Ba2 Mg1 O6 Sb1 [Fm-3m, #225] by r2SCAN => unit cell volume (Z = 4) 550.0 Å³
Ba2 Ir3 Pt1 Sn4 [P4mm, #99] by PBE => unit cell volume 239.4 Å³, number of atoms in the cell 10
Ba1 Cu4 P2 [R-3m, #166] by HSE06 => volume of the unit cell (hexagonal axes, Z = 3) 355.5 Å³
Ba2 Cd2 Cu2 S5 [C2/m, #12] by PBEsol => cell volume (22 atoms) 486.2 Å³
Mo3 Ni1 [Pm-3n, #223] by TM => cell volume (8 atoms) 114.3 Å³
Al1 Li1 Mn2 [Fm-3m, #225] by r2SCAN => conventional cell volume 233.6 Å³, number of atoms in the cell 16
NaNbS3 [Amm2] by PET-OMAD-S (machine-learned potential) => conventional cell volume 222.5 Å³, number of atoms in the cell 10
Al1 Ba1 N5 Pa2 [Immm, #71] by r2SCAN => volume of the unit cell 256.0 Å³, number of formula units Z 2
Er1 Ga2 [P6/mmm, #191] by r2SCAN => volume of the unit cell 60.51 Å³, number of atoms in the cell 3
Ga1 Ge3 Sr3 [Imm2, #44] by r2SCAN => conventional cell volume 381.4 Å³, number of formula units Z 2
Ca1 Se1 Sr5 Te5 [Cm, #8] by PBEsol => conventional cell volume (Z = 2) 823.6 Å³
Al1 Ni3 Sn1 [Cmc2_1, #36] by r2SCAN => unit-cell volume 1070 Å³, number of atoms in the cell 80, volume per atom 13.38 Å³
MgCdTe2 [Cm] by PBEsol => volume of the unit cell 541.1 Å³, number of formula units Z 4, volume per atom 33.82 Å³
thortveitite-type In2Ge2O7 [C2/m, #12] by PBEsol => volume of the unit cell 286.5 Å³, number of formula units Z 2
monoclinic HfO2 [P2_1/c, #14] by r2SCAN0 => volume of the unit cell (12 atoms) 136.9 Å³
C1 N1 Nb1 V1 [Pm, #6] by LAK => unit cell volume (Z = 2) 82.47 Å³
InWO2 [R-3m] by PBE => unit cell volume (hexagonal axes) 169.9 Å³, number of formula units Z 3
Cs3Ta3O6(BO3)2 [P31m] by r2SCAN => conventional cell volume (20 atoms) 279.6 Å³
Ir1 Sn1 Te4 [P2/m, #10] by HSE06+D3(BJ) => unit-cell volume (6 atoms) 152.1 Å³
C15H14FNO2 [P-1, #2] by r2SCAN+rVV10 => volume of the unit cell 598.0 Å³, number of formula units Z 2
ordered Cd0.75Hg0.25Se0.25S0.75 [Imm2, #44] by Stillinger-Weber (force field) => conventional cell volume (32 atoms) 819.3 Å³
Cr1 Ga1 Mn2 [Fm-3m, #225] by AM05 (remark: doubtful) => unit-cell volume 180.1 Å³, number of atoms in the cell 16
MgCd3S3Se [Pmmm] by optB88-vdW => cell volume 167.6 Å³, number of formula units Z 1, volume per atom 20.96 Å³
Cu4 Mg1 Mn1 Zn2 [P4/mmm, #123] by r2SCAN => conventional cell volume 105.6 Å³, number of atoms in the cell 8
Ba4Si2SeS7 [P1] by PBEsol => cell volume 370.5 Å³, number of formula units Z 1, volume per atom 26.47 Å³
Ga1 In2 N4 Y1 [P3m1, #156] by LAK => volume of the conventional unit cell 125.7 Å³, number of formula units Z 1
Al1 In1 S3 [C2/m, #12] by r2SCAN+rVV10 => volume of the unit cell 463.4 Å³, number of atoms in the cell 20
Cr3 Li4 O16 Sn5 [Cm, #8] by r2SCAN+U => unit cell volume (Z = 2) 628.9 Å³
Se4 Te1 Tl2 [Pmn2_1, #31] by r2SCAN+rVV10 => unit cell volume 414.0 Å³, number of formula units Z 2
GdPt5Sb [R-3] by r2SCAN => unit cell volume (hexagonal axes, Z = 6) 769.9 Å³, volume per atom 18.33 Å³
CuGeSbTe [R3m] by PET-OMAD-S (machine-learned potential) => cell volume (hexagonal axes, 12 atoms) 322.7 Å³
Co1 Cu1 Rh4 Ti6 [I4/mmm, #139] by HISS (remark: doubtful) => unit cell volume (24 atoms) 352.7 Å³